DFT results

[PBEsol] scandium niobate (P4̄m2, No. 115): cell volume V (Z = 1) = 62.42 Å³, volume per atom = 10.40 Å³
[BLYP] TiPtSi₂ (P4/mmm, No. 123): volume of the unit cell (Z = 1) = 60.82 Å³
[TPSS] KIn₂CAs (P4mm, No. 99): unit-cell volume (Z = 1) = 134.2 Å³
[MACE-MPA-0 (machine-learned potential)] hexagonal Ni₂In (P6₃/mmc, No. 194): volume of the unit cell = 84.75 Å³, number of formula units Z = 2
[r²SCAN] PdTi35N36 (P4/mmm): conventional cell volume (Z = 1) = 686.2 Å³, volume per atom = 9.530 Å³
[PBE] La2IrSi (P-3m1): unit-cell volume = 104.8 Å³, number of formula units Z = 1
[r²SCAN] BaY2O4 (Pnma): conventional cell volume = 436.2 Å³, number of atoms in the cell = 28
[SevenNet-l3i5 (machine-learned potential)] Ti₂RuIr (Fm3̄m, No. 225): cell volume V (Z = 4) = 238.0 Å³, volume per atom = 14.87 Å³
[optB88-vdW] KCu₃S₂ (C2/m, No. 12): conventional cell volume = 433.2 Å³, number of atoms in the cell = 24
[r2SCAN+rVV10] K₂AgBSe₄ (P1̄, No. 2): unit cell volume = 457.3 Å³, number of atoms in the cell = 16
[r²SCAN] LaMnO3 (Pnma): unit-cell volume (Z = 4) = 240.4 Å³
[PET-OMat-S (machine-learned potential)] La₂ScAu (P4mm, No. 99): unit cell volume = 113.3 Å³, number of formula units Z = 1
[r²SCAN] ZrAgAl (Amm2): unit cell volume = 111.7 Å³, number of formula units Z = 2
[r2SCAN+rVV10] Be₂SiAs₂Te (I4̄m2, No. 119): unit cell volume = 238.4 Å³, number of atoms in the cell = 12
[r2SCAN+rVV10] GdRhZn (Pnma, No. 62): cell volume = 224.0 Å³, number of formula units Z = 4
[TPSS] WVC₂ (Pmm2, No. 25): conventional cell volume = 39.47 Å³, number of atoms in the cell = 4, volume per atom = 9.867 Å³